Calculated properties

Bi3InSe6 (R3m, rhombohedral), at a temperature of 300 K by r2SCAN+rVV10 => 50% thermal conductivity accumulation frequency at 100 nm grain size 31 cm^-1, 90% thermal conductivity accumulation frequency at 100 nm grain size 108 cm^-1
SrAlGeF (P4/nmm, tetragonal), at a temperature of 300 K by r2SCAN => 50% thermal conductivity accumulation frequency at 100 nm grain size 93 cm^-1, 90% thermal conductivity accumulation frequency at 100 nm grain size 264 cm^-1
Rb2CoO3 (Cmce, orthorhombic), at a temperature of 300 K by r2SCAN+U => 50% thermal conductivity accumulation frequency at 100 nm grain size 42 cm^-1, 90% thermal conductivity accumulation frequency at 100 nm grain size 209 cm^-1
SrLaON (Pmma, orthorhombic), at a temperature of 600 K by r2SCAN => 50% thermal conductivity accumulation frequency at 100 nm grain size 65 cm^-1, 90% thermal conductivity accumulation frequency at 100 nm grain size 168 cm^-1
AgZn2GaS4 (I-42m, tetragonal), at a temperature of 300 K by r2SCAN => 50% thermal conductivity accumulation frequency at 100 nm grain size 54 cm^-1, 90% thermal conductivity accumulation frequency at 100 nm grain size 132 cm^-1
CaVO2 (R-3m, rhombohedral), at a temperature of 300 K by r2SCAN+U => 50% thermal conductivity accumulation frequency at 100 nm grain size 171 cm^-1, 90% thermal conductivity accumulation frequency at 100 nm grain size 287 cm^-1
trilithium heptaphosphide (P212121, orthorhombic), at a temperature of 300 K by r2SCAN => 50% thermal conductivity accumulation frequency at 100 nm grain size 38 cm^-1, 90% thermal conductivity accumulation frequency at 100 nm grain size 88 cm^-1
PrZr2F11 (Ibam, orthorhombic), at a temperature of 300 K by r2SCAN => 50% thermal conductivity accumulation frequency at 100 nm grain size 70 cm^-1, 90% thermal conductivity accumulation frequency at 100 nm grain size 272 cm^-1
Ba2SrBi2 (P-3m1, trigonal), at a temperature of 300 K by r2SCAN+rVV10 => 50% thermal conductivity accumulation frequency at 100 nm grain size 31 cm^-1, 90% thermal conductivity accumulation frequency at 100 nm grain size 80 cm^-1
Cu2NiO4 (C2/c, monoclinic), at a temperature of 300 K by r2SCAN+U => 50% thermal conductivity accumulation frequency at 100 nm grain size 89 cm^-1, 90% thermal conductivity accumulation frequency at 100 nm grain size 240 cm^-1
CdZnTeSe (R3m), at 300 K by r2SCAN+rVV10 => 50% thermal conductivity accumulation frequency at 100 nm grain size 44 cm^-1, 90% thermal conductivity accumulation frequency at 100 nm grain size 96 cm^-1
Ag4MnGe2S7 (Cc, monoclinic), at a temperature of 300 K by r2SCAN => 50% thermal conductivity accumulation frequency at 100 nm grain size 24 cm^-1, 90% thermal conductivity accumulation frequency at 100 nm grain size 119 cm^-1
Sr5CaTe6 (C2/m, monoclinic), at a temperature of 600 K by r2SCAN+rVV10 => 50% thermal conductivity accumulation frequency at 100 nm grain size 57 cm^-1, 90% thermal conductivity accumulation frequency at 100 nm grain size 90 cm^-1
Sr2MnZrS5 (Cmc21), at 600 K by r2SCAN => 50% thermal conductivity accumulation frequency at 100 nm grain size 55 cm^-1, 90% thermal conductivity accumulation frequency at 100 nm grain size 157 cm^-1
Ga5P3Se3 (Pmm2, orthorhombic), at a temperature of 300 K by r2SCAN => 50% thermal conductivity accumulation frequency at 100 nm grain size 71 cm^-1, 90% thermal conductivity accumulation frequency at 100 nm grain size 142 cm^-1
Ba2Ta2O7 (Cmcm, orthorhombic), at a temperature of 300 K by r2SCAN => 50% thermal conductivity accumulation frequency at 100 nm grain size 112 cm^-1, 90% thermal conductivity accumulation frequency at 100 nm grain size 358 cm^-1
K2NaInAs2 (Ibam, orthorhombic), at a temperature of 300 K by r2SCAN+rVV10 => 50% thermal conductivity accumulation frequency at 100 nm grain size 45 cm^-1, 90% thermal conductivity accumulation frequency at 100 nm grain size 123 cm^-1
CuCo4AlSe8 (F-43m, cubic), at a temperature of 600 K by r2SCAN => 50% thermal conductivity accumulation frequency at 100 nm grain size 62 cm^-1, 90% thermal conductivity accumulation frequency at 100 nm grain size 129 cm^-1
CdGaAsS (R3m, rhombohedral), at a temperature of 600 K by r2SCAN => 50% thermal conductivity accumulation frequency at 100 nm grain size 60 cm^-1, 90% thermal conductivity accumulation frequency at 100 nm grain size 126 cm^-1
LaFe2SnO6 (P1, triclinic), at a temperature of 600 K by r2SCAN+U => 50% thermal conductivity accumulation frequency at 100 nm grain size 58 cm^-1, 90% thermal conductivity accumulation frequency at 100 nm grain size 220 cm^-1
Rb2PtS2 (Immm, orthorhombic), at a temperature of 600 K by r2SCAN+rVV10 => 50% thermal conductivity accumulation frequency at 100 nm grain size 54 cm^-1, 90% thermal conductivity accumulation frequency at 100 nm grain size 147 cm^-1
CaLa2Se4 (I-42d), at 300 K by r2SCAN+rVV10 => 50% thermal conductivity accumulation frequency at 100 nm grain size 51 cm^-1, 90% thermal conductivity accumulation frequency at 100 nm grain size 137 cm^-1
Ni4TiGeO8 (F-43m, cubic), at a temperature of 600 K by r2SCAN+U => 50% thermal conductivity accumulation frequency at 100 nm grain size 107 cm^-1, 90% thermal conductivity accumulation frequency at 100 nm grain size 227 cm^-1
NaErS2 (R-3m), at 600 K by r2SCAN => 50% thermal conductivity accumulation frequency at 100 nm grain size 75 cm^-1, 90% thermal conductivity accumulation frequency at 100 nm grain size 146 cm^-1